Simulation summary

* hexagonal MoP(0001)/columbite-type MgNb2O6(100) contact: r2SCAN+rVV10 with HSE06 band edges (remark: this method failed a lab check: a barrier's change between two metals on one substrate) Schottky barrier to the conduction band 0.52 eV, Schottky barrier to the valence band 4.66 eV
* tetragonal ZrSiS(001)/hexagonal AlN(10-10) contact: r2SCAN+rVV10 with HSE06 band edges (remark: this method failed a lab check: a barrier's change between two metals on one substrate) Schottky barrier to the conduction band 3.74 eV, Schottky barrier to the valence band 1.90 eV
* P6/mmm FeSn(10-10) on P42/mnm TiO2(101): r2SCAN+rVV10 with HSE06 band edges (remark: this method failed a lab check: a barrier's change between two metals on one substrate) Schottky barrier to the conduction band 0.46 eV, Schottky barrier to the valence band 2.92 eV
* cubic V3Si(100)/rhombohedral MgCN2(01-12) contact: r2SCAN+rVV10 with HSE06 band edges (remark: this method failed a lab check: a barrier's change between two metals on one substrate) Schottky barrier to the conduction band 1.71 eV, Schottky barrier to the valence band 3.32 eV
* ZrIr3 on 6H-SiC(000-1): r2SCAN with HSE06 band edges (remark: this method failed its lab check) Schottky barrier to the conduction band 0.98 eV, Schottky barrier to the valence band 1.93 eV
* cubic ScAl3(100)/monoclinic LaNbO4(010) contact: r2SCAN+rVV10 with HSE06 band edges (remark: this method failed a lab check: a barrier's change between two metals on one substrate) Schottky barrier to the conduction band 0.53 eV, Schottky barrier to the valence band 4.73 eV
* CoSi2 on Si(111), with segregated Ge: r2SCAN with HSE06 band edges (remark: this method failed its lab check) Schottky barrier to the conduction band 0.45 eV, Schottky barrier to the valence band 0.67 eV
* Zr3Si2 on a Si(001) substrate, with C segregation: r2SCAN with HSE06 band edges (remark: this method failed its lab check) Schottky barrier to the conduction band 0.20 eV, Schottky barrier to the valence band 0.92 eV
* Fm-3m LaBi(100) on Fm-3m K2O(110): r2SCAN+rVV10 with HSE06 band edges (remark: this method failed a lab check: a barrier's change between two metals on one substrate) Schottky barrier to the conduction band 1.06 eV, Schottky barrier to the valence band 2.15 eV
* NbO on AlGaSb2(110): r2SCAN with HSE06 band edges (remark: this method failed its lab check) Schottky barrier to the conduction band 0.70 eV, Schottky barrier to the valence band 0.15 eV
* CsCl-type TiTc(111)/trigonal TiS2(0001) contact, fit 2: r2SCAN+rVV10 with HSE06 band edges (remark: this method failed a lab check: a barrier's change between two metals on one substrate) Schottky barrier to the conduction band 0.242 eV, Schottky barrier to the valence band 0.372 eV
* Pmmn Cu3Sn(100) on P42/nmc ZrO2(100): r2SCAN+rVV10 with HSE06 band edges (remark: this method failed a lab check: a barrier's change between two metals on one substrate) Schottky barrier to the conduction band 2.20 eV, Schottky barrier to the valence band 3.49 eV
* NiSi on a Si(111) substrate, with S segregation: r2SCAN with HSE06 band edges (remark: this method failed its lab check) Schottky barrier to the conduction band 0.52 eV, Schottky barrier to the valence band 0.60 eV
* LaZn4 on a β-Ga2O3(100) substrate: r2SCAN with HSE06 band edges (remark: this method failed its lab check) Schottky barrier to the conduction band 0.24 eV, Schottky barrier to the valence band 3.95 eV
* Cd on an AlN(0001) substrate: r2SCAN with HSE06 band edges (remark: this method failed its lab check) Schottky barrier to the conduction band 2.11 eV, Schottky barrier to the valence band 3.49 eV
* amorphous Al0.9Sr0.1O1.45/GaN interface: r2SCAN with hybrid band edges (remark: a learned potential made the glass; this method failed a lab check: barrier for electrons) conduction band lineup (Al0.9Sr0.1O1.45 measured from GaN) 2.27 eV